{"compound": "Fe3Co3Mg2C2", "space_group": "P4mm", "method": "SevenNet-0 (machine-learned potential)", "cell volume V (Z = 1) [Å³]": 109.1}
{"compound": "La2AgIn3", "space_group": "Cm", "method": "r²SCAN", "unit cell volume (12 atoms) [Å³]": 329.2, "volume per atom [Å³]": 27.43}
{"compound": "YbNiAl", "space_group": "P-62m", "method": "r²SCAN", "unit cell volume (Z = 3) [Å³]": 157.5}
{"compound": "BaCaSb", "space_group": "P4/nmm", "method": "vdW-DF2", "conventional cell volume (6 atoms) [Å³]": 238.2}
{"compound": "Ta2NbWRu2", "space_group": "Cmmm", "method": "HSEsol", "unit-cell volume (12 atoms) [Å³]": 187.6, "volume per atom [Å³]": 15.64}
{"compound": "SiGe4C3", "space_group": "I-42m", "method": "PET-OMAD-S+D3(BJ) (machine-learned potential)", "conventional cell volume (Z = 2) [Å³]": 219.3}
{"compound": "HgIn4As4Se", "space_group": "R3m", "method": "r2SCAN+rVV10", "volume of the unit cell (hexagonal axes) [Å³]": 849.3, "number of formula units Z": 3}
{"compound": "Ba2La2MnW2O12", "space_group": "R-3m", "method": "r2SCAN+U", "volume of the unit cell (hexagonal axes, 57 atoms) [Å³]": 776.3, "volume per atom [Å³]": 13.62}